First-principles data

orthorhombic Mg3La3Sc3CdIn2 (Imm2, orthorhombic); MACE-MPA-0 (machine-learned potential); unit cell volume (24 atoms) 640.8 Å³; volume per atom 26.70 Å³
orthorhombic Pb2SnSSe2 (Immm, orthorhombic); PBEsol; unit cell volume (Z = 2) 322.0 Å³